DFT results

TiCaO2Te (space group P4/mmm) by GGA-PBE → conventional cell volume 91.59 Å³, number of formula units Z 1
CrAuSe2 (space group R3m) by HSE → unit cell volume (hexagonal axes) 252.4 Å³, number of formula units Z 3
Sn3IrMn2Sc3 (space group Amm2) by PET-OMat-S (machine-learned potential) → cell volume (18 atoms) 359.5 Å³, volume per atom 19.97 Å³
Ag2Rh3 (space group R-3m) by SevenNet-l3i5 (machine-learned potential) → cell volume V (hexagonal axes) 235.1 Å³, number of atoms in the cell 15, volume per atom 15.68 Å³
Ag3VTe4 (space group P-43m) by HISS → conventional cell volume 276.1 Å³, number of atoms in the cell 8
CuLi8 (space group I4/mmm) by AM05 → unit cell volume (18 atoms) 311.2 Å³
SbBr4 (space group P-43m) by r2SCAN+rVV10 → cell volume V 169.6 Å³, number of formula units Z 1, volume per atom 33.92 Å³
Hg3Zn3S4Se2 (space group P1) by GGA-PBE → unit cell volume 297.7 Å³, number of atoms in the cell 12
ReMnSr2O6 (space group Fm-3m) by GGA-PBEsol (remark: doubtful) → unit cell volume (40 atoms) 473.5 Å³
NpNaO4 (space group Cmmm) by r²SCAN → unit cell volume 170.9 Å³, number of formula units Z 2
Ac2SeF4 (space group R-3m) by r²SCAN → unit cell volume (hexagonal axes) 388.5 Å³, number of formula units Z 3
BeO2 (space group Pa-3) by r²SCAN → volume of the unit cell 78.53 Å³, number of atoms in the cell 12
IrGe (space group Pnma) by HSE06+D3 → cell volume V (8 atoms) 117.8 Å³
LiNaN2O6 (space group R-3) by GGA-PBE → cell volume V (hexagonal axes) 346.4 Å³, number of formula units Z 3, volume per atom 11.55 Å³
CuRhHf4 (space group Cmmm) by r2SCAN+rVV10 → unit cell volume 220.1 Å³, number of formula units Z 2
Zr3Zn2In (space group P4/mmm) by r2SCAN+D3(BJ) → unit cell volume 114.9 Å³, number of atoms in the cell 6
BaSbSe2F (space group P21/c) by r2SCAN+D3(BJ) → volume of the conventional unit cell 549.6 Å³, number of atoms in the cell 20, volume per atom 27.48 Å³
VAl3O6 (space group R3) by r2SCAN+U → cell volume V (hexagonal axes, 30 atoms) 268.2 Å³, volume per atom 8.940 Å³
Al2GaYN4 (space group P-42m) by GGA-PBE → cell volume V 101.9 Å³, number of formula units Z 1
tin(II) phosphite (space group Cc) by r2SCAN+rVV10 → volume of the conventional unit cell 335.0 Å³, number of formula units Z 4
CdHf2 (space group I4/mmm) by r²SCAN → volume of the conventional unit cell 129.1 Å³, number of formula units Z 2, volume per atom 21.52 Å³
BaAu2 (space group P6/mmm) by r²SCAN → unit cell volume 85.19 Å³, number of formula units Z 1
TiSiC2 (space group R3m) by r²SCAN → volume of the unit cell (hexagonal axes, Z = 3) 140.5 Å³, volume per atom 11.71 Å³
Nb9O18I10 (space group C2/m) by r2SCAN+rVV10 → cell volume V (148 atoms) 2938 Å³